Computed values

crystal	space group	method	result
C5H9N2O8Tb	C2221	r2SCAN+rVV10 and r2SCAN	Fröhlich electron-phonon coupling parameter for holes 10.5; effective longitudinal optical phonon frequency 44 meV
TiV4Cr	P21/m	r²SCAN	electric field gradient V_zz at Ti 1.08 ×10²¹ V/m²; quadrupole asymmetry parameter for titanium 0.73; Ti quadrupolar coupling constant C_Q (absolute value) 6.46 MHz; highest Ti NQR frequency 1.31 MHz; electric field gradient V_zz at Cr 1.11 ×10²¹ V/m²; quadrupole asymmetry parameter for chromium 0.05
Ca2FeSbO6	I4/m	r2SCAN+U shifted to the HSE06 gap	zero-frequency electronic refractive index 2.00; ion-clamped dielectric constant 4.00; refractive index at a wavelength of 589 nm 2.06; long-wavelength birefringence 0.030; birefringence Δn at 589 nm 0.031; Abbe's number 24
Sc2Zn3Al3	Pmmm	r²SCAN	bulk modulus B 89 GPa
Cs2ZnSiSe4	Fddd	r2SCAN+rVV10	closest Si–Se contact distance 2.28 Å; closest Zn–Se contact distance 2.45 Å; closest Cs–Se contact distance 3.65 Å
1212-type TlSr2CaCu2O7	-	r²SCAN	single-crystal elastic constant C11 234 GPa; single-crystal elastic constant C12 102 GPa; single-crystal elastic constant C13 72.0 GPa; single-crystal elastic constant C33 199 GPa; single-crystal elastic constant C44 57.1 GPa; single-crystal elastic constant C66 78.5 GPa
BaTiAs2O8	C2/m	GGA-PBEsol	volume per atom 15 Å3/atom
K2ZnSnF6	R-3	r²SCAN	closest Zn–F contact distance 2.04 Å; closest Sn–F contact distance 2.36 Å; closest K–F contact distance 2.68 Å